{"formula": "nickel tin selenide (Ni2SnSe3)", "sg": "R-3m", "xc": "r²SCAN+rVV10", "abs. cross section per particle volume (small sphere in water, 400–700 nm) [μm²/μm³]": 17, "abs. cross section per particle volume (small sphere in water, 700–1350 nm) [μm²/μm³]": 5.1}
{"formula": "Sc-Pd-Cu compound ScPd3Cu2", "sg": "Cmmm", "xc": "r²SCAN", "abs. cross section per particle volume (small sphere in water, 400–700 nm) [μm²/μm³]": 17, "abs. cross section per particle volume (small sphere in water, 700–1350 nm) [μm²/μm³]": 5.1}
{"formula": "Sc-Ir-Pd compound Sc5Ir4Pd", "sg": "P4/mmm", "xc": "r²SCAN", "abs. cross section per particle volume (small sphere in water, 400–700 nm) [μm²/μm³]": 23, "abs. cross section per particle volume (small sphere in water, 700–1350 nm) [μm²/μm³]": 3.7}
{"formula": "TiFe6Ge", "sg": "P4/mmm", "xc": "r²SCAN", "abs. cross section per particle volume (small sphere in water, 400–700 nm) [μm²/μm³]": 13, "abs. cross section per particle volume (small sphere in water, 700–1350 nm) [μm²/μm³]": 4.8}
{"formula": "ZrIrGa4", "sg": "Cmcm", "xc": "r²SCAN", "abs. cross section per particle volume (small sphere in water, 400–700 nm) [μm²/μm³]": 11, "abs. cross section per particle volume (small sphere in water, 700–1350 nm) [μm²/μm³]": 4.2}
{"formula": "Mg-Pt-Bi compound Mg8PtBi2", "sg": "C2/m", "xc": "r²SCAN", "abs. cross section per particle volume (small sphere in water, 400–700 nm) [μm²/μm³]": 14, "abs. cross section per particle volume (small sphere in water, 700–1350 nm) [μm²/μm³]": 5.4}
{"formula": "Rh-Ir-Pt compound Rh2Ir2Pt", "sg": "P-3m1", "xc": "r²SCAN", "abs. cross section per particle volume (small sphere in water, 400–700 nm) [μm²/μm³]": 7.7, "abs. cross section per particle volume (small sphere in water, 700–1350 nm) [μm²/μm³]": 1.8}
{"formula": "calcium lanthanum telluride (Ca6LaTe8)", "sg": "Fm-3m", "xc": "r²SCAN+rVV10", "abs. cross section per particle volume (small sphere in water, 400–700 nm) [μm²/μm³]": 2.3, "abs. cross section per particle volume (small sphere in water, 700–1350 nm) [μm²/μm³]": 3.8}
{"formula": "Sr-Ni-Ga compound SrNiGa", "sg": "C2/m", "xc": "r²SCAN", "abs. cross section per particle volume (small sphere in water, 400–700 nm) [μm²/μm³]": 23, "abs. cross section per particle volume (small sphere in water, 700–1350 nm) [μm²/μm³]": 6.8}
{"formula": "Al3Cu2Hf2IrZr", "sg": "Amm2", "xc": "r²SCAN", "abs. cross section per particle volume (small sphere in water, 400–700 nm) [μm²/μm³]": 15, "abs. cross section per particle volume (small sphere in water, 700–1350 nm) [μm²/μm³]": 5.7}
{"formula": "CSTiZr", "sg": "P63mc", "xc": "r²SCAN", "abs. cross section per particle volume (small sphere in water, 400–700 nm) [μm²/μm³]": 20, "abs. cross section per particle volume (small sphere in water, 700–1350 nm) [μm²/μm³]": 6.3}
{"formula": "Pd2Cu3", "sg": "C2/m", "xc": "r²SCAN", "abs. cross section per particle volume (small sphere in water, 400–700 nm) [μm²/μm³]": 20, "abs. cross section per particle volume (small sphere in water, 700–1350 nm) [μm²/μm³]": 4.5}
{"formula": "hafnium zirconium tantalum nitride (Hf2ZrTaN)", "sg": "P4/mmm", "xc": "r²SCAN", "abs. cross section per particle volume (small sphere in water, 400–700 nm) [μm²/μm³]": 15, "abs. cross section per particle volume (small sphere in water, 700–1350 nm) [μm²/μm³]": 4.5}
{"formula": "barium gold silicide (BaAu6Si)", "sg": "R-3m", "xc": "r²SCAN", "abs. cross section per particle volume (small sphere in water, 400–700 nm) [μm²/μm³]": 18, "abs. cross section per particle volume (small sphere in water, 700–1350 nm) [μm²/μm³]": 5.9}
{"formula": "Cu-Ag compound Cu3Ag", "sg": "C2/m", "xc": "r²SCAN", "abs. cross section per particle volume (small sphere in water, 400–700 nm) [μm²/μm³]": 30, "abs. cross section per particle volume (small sphere in water, 700–1350 nm) [μm²/μm³]": 1.0}
{"formula": "BiSTe", "sg": "C2/m", "xc": "r²SCAN+rVV10", "abs. cross section per particle volume (small sphere in water, 400–700 nm) [μm²/μm³]": 8.0, "abs. cross section per particle volume (small sphere in water, 700–1350 nm) [μm²/μm³]": 3.1}
{"formula": "La2TaNbN5", "sg": "Cmc21", "xc": "r²SCAN", "abs. cross section per particle volume (small sphere in water, 400–700 nm) [μm²/μm³]": 5.6, "abs. cross section per particle volume (small sphere in water, 700–1350 nm) [μm²/μm³]": 8.5}
{"formula": "titanium silicide (Ti5Si)", "sg": "R32", "xc": "r²SCAN", "abs. cross section per particle volume (small sphere in water, 400–700 nm) [μm²/μm³]": 11, "abs. cross section per particle volume (small sphere in water, 700–1350 nm) [μm²/μm³]": 3.6}
{"formula": "barium indium oxide (Ba2InO4)", "sg": "I4/mmm", "xc": "r²SCAN", "abs. cross section per particle volume (small sphere in water, 400–700 nm) [μm²/μm³]": 11, "abs. cross section per particle volume (small sphere in water, 700–1350 nm) [μm²/μm³]": 18}
{"formula": "barium cobalt ruthenium arsenide (BaCoRuAs2)", "sg": "I-4m2", "xc": "r²SCAN", "abs. cross section per particle volume (small sphere in water, 400–700 nm) [μm²/μm³]": 18, "abs. cross section per particle volume (small sphere in water, 700–1350 nm) [μm²/μm³]": 6.3}
{"formula": "copper gold silicide (Cu5Au2Si)", "sg": "I4/mmm", "xc": "r²SCAN", "abs. cross section per particle volume (small sphere in water, 400–700 nm) [μm²/μm³]": 23, "abs. cross section per particle volume (small sphere in water, 700–1350 nm) [μm²/μm³]": 3.6}
{"formula": "La4PtSe2Te", "sg": "P2/m", "xc": "r²SCAN+rVV10", "abs. cross section per particle volume (small sphere in water, 400–700 nm) [μm²/μm³]": 13, "abs. cross section per particle volume (small sphere in water, 700–1350 nm) [μm²/μm³]": 15}
{"formula": "zirconium zinc antimonide (Zr2ZnSb)", "sg": "P21/m", "xc": "r²SCAN", "abs. cross section per particle volume (small sphere in water, 400–700 nm) [μm²/μm³]": 14, "abs. cross section per particle volume (small sphere in water, 700–1350 nm) [μm²/μm³]": 6.3}
{"formula": "cobalt aluminum germanide (Co6AlGe)", "sg": "P4/mmm", "xc": "r²SCAN", "abs. cross section per particle volume (small sphere in water, 400–700 nm) [μm²/μm³]": 18, "abs. cross section per particle volume (small sphere in water, 700–1350 nm) [μm²/μm³]": 5.2}
{"formula": "yttrium indium oxide (Y3InO)", "sg": "I4/mmm", "xc": "r²SCAN", "abs. cross section per particle volume (small sphere in water, 400–700 nm) [μm²/μm³]": 23, "abs. cross section per particle volume (small sphere in water, 700–1350 nm) [μm²/μm³]": 5.7}
{"formula": "Y-Pd-In-Ga compound YPd4In2Ga", "sg": "R-3m", "xc": "r²SCAN", "abs. cross section per particle volume (small sphere in water, 400–700 nm) [μm²/μm³]": 24, "abs. cross section per particle volume (small sphere in water, 700–1350 nm) [μm²/μm³]": 5.4}
{"formula": "V-Fe-Co-Ni compound VFeCoNi", "sg": "Pmmm", "xc": "r²SCAN", "abs. cross section per particle volume (small sphere in water, 400–700 nm) [μm²/μm³]": 8.0, "abs. cross section per particle volume (small sphere in water, 700–1350 nm) [μm²/μm³]": 2.5}
{"formula": "SrYPd4In2", "sg": "P-6m2", "xc": "r²SCAN", "abs. cross section per particle volume (small sphere in water, 400–700 nm) [μm²/μm³]": 31, "abs. cross section per particle volume (small sphere in water, 700–1350 nm) [μm²/μm³]": 5.0}
{"formula": "magnesium cobalt boride (MgCoB)", "sg": "P4/nmm", "xc": "r²SCAN", "abs. cross section per particle volume (small sphere in water, 400–700 nm) [μm²/μm³]": 21, "abs. cross section per particle volume (small sphere in water, 700–1350 nm) [μm²/μm³]": 4.4}
{"formula": "La-Ir-Ga compound La3Ir3Ga8", "sg": "Immm", "xc": "r²SCAN", "abs. cross section per particle volume (small sphere in water, 400–700 nm) [μm²/μm³]": 13, "abs. cross section per particle volume (small sphere in water, 700–1350 nm) [μm²/μm³]": 4.4}
{"formula": "Ca-Ga-Al compound CaGa3Al4", "sg": "P4/mmm", "xc": "r²SCAN", "abs. cross section per particle volume (small sphere in water, 400–700 nm) [μm²/μm³]": 7.6, "abs. cross section per particle volume (small sphere in water, 700–1350 nm) [μm²/μm³]": 2.7}
{"formula": "magnesium palladium antimonide (Mg2Pd7Sb2)", "sg": "Imm2", "xc": "r²SCAN", "abs. cross section per particle volume (small sphere in water, 400–700 nm) [μm²/μm³]": 24, "abs. cross section per particle volume (small sphere in water, 700–1350 nm) [μm²/μm³]": 5.6}